Simulation summary

* trigonal Ga$_2$VBr$_2$Cl$_6$ (P$\bar{3}$, no. 147): r2SCAN+U+rVV10 cell volume 344.3 Å³, number of formula units Z 1, volume per atom 31.30 Å³
* Tl3LaY2Se6 (C2/m): r2SCAN+rVV10 unit cell volume (Z = 2) 710.2 Å³, volume per atom 29.59 Å³